bismuth(I) iodide (BiI) (space group No. 216) was studied in PBE+D3(BJ), where its unit cell volume (Z = 4) equals 411.0 Å³.